Calculated properties

DFT (r2SCAN) predicts that W$_{2}$MoCoB$_{3}$ (Cmcm, no. 63) has an EFG V$_{zz}$ (W) of -4.77 ×10²¹ V/m², a η of the EFG at W of 0.12, an EFG V$_{zz}$ (Mo) of -3.30 ×10²¹ V/m², a η of the EFG at Mo of 0.93, a Mo quadrupolar coupling constant C$_{Q}$ (absolute value) of 1.75 MHz and a highest zero-field quadrupole resonance frequency of the Mo nuclei of 0.470 MHz.

r²SCAN+rVV10 predicts that KTlSn2Cl6 (C2/c) has an EFG V$_{zz}$ (K) of 1.29 ×10²¹ V/m², a η of the EFG at K of 0.21, a K quadrupolar coupling constant C$_{Q}$ (absolute value) of 1.88 MHz, a highest zero-field quadrupole resonance frequency of the K nuclei of 0.948 MHz, an EFG V$_{zz}$ (Tl) of -4.70 ×10²¹ V/m² and a η of the EFG at Tl of 0.95.

DFT (r2SCAN) predicts that NpPtPH (P3m1, no. 156) has an EFG V$_{zz}$ (P) of -5.41 ×10²¹ V/m², a η of the EFG at P of 0.00 and an EFG V$_{zz}$ (H) of 0.01 ×10²¹ V/m².

r²SCAN+rVV10 gives RbTl3Np2Se6 (C2/m) an EFG V$_{zz}$ (Rb) of 5.59 ×10²¹ V/m², a η of the EFG at Rb of 0.91, a Rb quadrupolar coupling constant C$_{Q}$ (absolute value) of 18.1 MHz and a highest zero-field quadrupole resonance frequency of the Rb nuclei of 10.2 MHz.

DFT (r2SCAN) gives NbNiP2 (Pnma) an EFG V$_{zz}$ (Nb) of -2.13 ×10²¹ V/m², a η of the EFG at Nb of 0.87, a Nb quadrupolar coupling constant C$_{Q}$ (absolute value) of 16.5 MHz, a highest zero-field quadrupole resonance frequency of the Nb nuclei of 2.57 MHz, an EFG V$_{zz}$ (Ni) of -2.68 ×10²¹ V/m² and a η of the EFG at Ni of 0.67.

r²SCAN+rVV10 gives Au$_{2}$GeS$_{3}$ (Cmc2$_{1}$, no. 36) an EFG V$_{zz}$ (Ge) of 4.10 ×10²¹ V/m², a η of the EFG at Ge of 0.39, a Ge quadrupolar coupling constant C$_{Q}$ (absolute value) of 19.4 MHz and a highest zero-field quadrupole resonance frequency of the Ge nuclei of 3.20 MHz.

DFT (r2SCAN) predicts that Y$_{6}$PtSn$_{2}$ (P$\bar{6}$2m, no. 189) has an EFG V$_{zz}$ (Sn) of 7.96 ×10²¹ V/m² and a η of the EFG at Sn of 0.00.

DFT (r2SCAN) predicts that Ba$_{3}$Ag$_{3}$In$_{2}$ (Cmcm, no. 63) has an EFG V$_{zz}$ (In) of -5.92 ×10²¹ V/m², a η of the EFG at In of 0.98, an In quadrupolar coupling constant C$_{Q}$ (absolute value) of 111 MHz and a highest zero-field quadrupole resonance frequency of the In nuclei of 16.9 MHz.

DFT (r2SCAN) predicts that Li$_{3}$FeH$_{7}$ (Cm, no. 8) has an EFG V$_{zz}$ (Fe) of -8.40 ×10²¹ V/m² and a η of the EFG at Fe of 0.06.

r²SCAN+rVV10 gives SrSn2Br6·5H2O (C2/c) an EFG V$_{zz}$ (Sr) of 1.45 ×10²¹ V/m², a η of the EFG at Sr of 0.57, a Sr quadrupolar coupling constant C$_{Q}$ (absolute value) of 10.7 MHz, a highest zero-field quadrupole resonance frequency of the Sr nuclei of 1.74 MHz, an EFG V$_{zz}$ (Sn) of -7.31 ×10²¹ V/m² and a η of the EFG at Sn of 0.37.

DFT (r2SCAN) gives ordered CaAg$_{2}$In$_{0.5}$Al$_{1.5}$ (P$\bar{4}$m2, no. 115) an EFG V$_{zz}$ (Ca) of 0.86 ×10²¹ V/m², a η of the EFG at Ca of 0.16, a Ca quadrupolar coupling constant C$_{Q}$ (absolute value) of 0.853 MHz, a highest zero-field quadrupole resonance frequency of the Ca nuclei of 0.182 MHz, an EFG V$_{zz}$ (In) of -4.09 ×10²¹ V/m² and a η of the EFG at In of 0.00.

r²SCAN+U predicts that MnP2O8 (C2/c) has an EFG V$_{zz}$ (Mn) of 1.69 ×10²¹ V/m², a η of the EFG at Mn of 0.94, a Mn quadrupolar coupling constant C$_{Q}$ (absolute value) of 13.5 MHz, a highest zero-field quadrupole resonance frequency of the Mn nuclei of 3.60 MHz, an EFG V$_{zz}$ (P) of 3.27 ×10²¹ V/m² and a η of the EFG at P of 0.17.

r²SCAN+rVV10 predicts that Rb$_{3}$SbO$_{3}$Se (R3c, no. 161) has an EFG V$_{zz}$ (Se) of 41.0 ×10²¹ V/m² and a η of the EFG at Se of 0.00.

DFT (r2SCAN) gives Ta$_{2}$Nb$_{10}$InSn$_{3}$ (Pmmm, no. 47) an EFG V$_{zz}$ (Ta) of -4.85 ×10²¹ V/m², a η of the EFG at Ta of 0.95, a Ta quadrupolar coupling constant C$_{Q}$ (absolute value) of 372 MHz, a highest zero-field quadrupole resonance frequency of the Ta nuclei of 71.9 MHz, an EFG V$_{zz}$ (In) of -0.80 ×10²¹ V/m² and a η of the EFG at In of 0.05.

r²SCAN+U gives Cs$_{2}$LiUCl$_{6}$ (Fm$\bar{3}$m, no. 225) an EFG V$_{zz}$ (Cs) of 0.00 ×10²¹ V/m², an EFG V$_{zz}$ (Li) of 0.00 ×10²¹ V/m², an EFG V$_{zz}$ (U) of 0.00 ×10²¹ V/m², an EFG V$_{zz}$ (Cl) of 3.35 ×10²¹ V/m², a η of the EFG at Cl of 0.00 and a Cl quadrupolar coupling constant C$_{Q}$ (absolute value) of 6.61 MHz.

r²SCAN+U predicts that scheelite-type holmium chromate(V) has an EFG V$_{zz}$ (Cr) of -4.27 ×10²¹ V/m², a η of the EFG at Cr of 0.00, a Cr quadrupolar coupling constant C$_{Q}$ (absolute value) of 15.5 MHz, a highest zero-field quadrupole resonance frequency of the Cr nuclei of 7.74 MHz, an EFG V$_{zz}$ (O) of 5.25 ×10²¹ V/m² and a η of the EFG at O of 0.68.

DFT (r2SCAN) gives BaCa2Rh (Cmcm) an EFG V$_{zz}$ (Ba) of -2.92 ×10²¹ V/m², a η of the EFG at Ba of 0.80, a Ba quadrupolar coupling constant C$_{Q}$ (absolute value) of 16.6 MHz, a highest zero-field quadrupole resonance frequency of the Ba nuclei of 9.17 MHz, an EFG V$_{zz}$ (Ca) of 1.61 ×10²¹ V/m² and a η of the EFG at Ca of 0.04.

r²SCAN+U gives LiAgPuBr6 (P-31c) an EFG V$_{zz}$ (Br) of 13.6 ×10²¹ V/m², a η of the EFG at Br of 0.99, a Br quadrupolar coupling constant C$_{Q}$ (absolute value) of 102 MHz and a highest zero-field quadrupole resonance frequency of the Br nuclei of 58.4 MHz.

DFT (r2SCAN) predicts that Y3Mg3RhGa2 (P-62m) has an EFG V$_{zz}$ (Y) of -4.33 ×10²¹ V/m², a η of the EFG at Y of 0.77, an EFG V$_{zz}$ (Mg) of -0.32 ×10²¹ V/m², a η of the EFG at Mg of 0.61, a Mg quadrupolar coupling constant C$_{Q}$ (absolute value) of 1.56 MHz and a highest zero-field quadrupole resonance frequency of the Mg nuclei of 0.441 MHz.

DFT (r2SCAN) predicts that Bi$_{2}$MgMnS$_{4}$Cl$_{2}$ (C2/m, no. 12) has an EFG V$_{zz}$ (Cl) of -4.87 ×10²¹ V/m², a η of the EFG at Cl of 0.66, a Cl quadrupolar coupling constant C$_{Q}$ (absolute value) of 9.63 MHz and a highest zero-field quadrupole resonance frequency of the Cl nuclei of 5.15 MHz.

DFT (r2SCAN) predicts that Pt$_{2}$ZrSi (Cmcm, no. 63) has an EFG V$_{zz}$ (Zr) of -1.75 ×10²¹ V/m², a η of the EFG at Zr of 0.92, a Zr quadrupolar coupling constant C$_{Q}$ (absolute value) of 7.46 MHz, a highest zero-field quadrupole resonance frequency of the Zr nuclei of 2.00 MHz and an EFG V$_{zz}$ (Si) of -0.43 ×10²¹ V/m².

DFT (r2SCAN) predicts that Ti$_{3}$VRu$_{2}$ (P4/mmm, no. 123) has an EFG V$_{zz}$ (V) of 3.58 ×10²¹ V/m², a η of the EFG at V of 0.00, a V quadrupolar coupling constant C$_{Q}$ (absolute value) of 4.50 MHz, a highest zero-field quadrupole resonance frequency of the V nuclei of 0.965 MHz, an EFG V$_{zz}$ (Ru) of -2.29 ×10²¹ V/m² and a η of the EFG at Ru of 0.00.

DFT (r2SCAN) gives Co2PtS4 (Fd-3m) an EFG V$_{zz}$ (Co) of -2.14 ×10²¹ V/m², a η of the EFG at Co of 0.00, a Co quadrupolar coupling constant C$_{Q}$ (absolute value) of 21.7 MHz, a highest zero-field quadrupole resonance frequency of the Co nuclei of 4.65 MHz, an EFG V$_{zz}$ (Pt) of 0.00 ×10²¹ V/m² and an EFG V$_{zz}$ (S) of 5.04 ×10²¹ V/m².

r²SCAN+rVV10 predicts that La$_{6}$SeCl$_{8}$ (R$\bar{3}$, no. 148) has an EFG V$_{zz}$ (La) of -4.70 ×10²¹ V/m², a η of the EFG at La of 0.37, a La quadrupolar coupling constant C$_{Q}$ (absolute value) of 23.4 MHz and a highest zero-field quadrupole resonance frequency of the La nuclei of 4.95 MHz.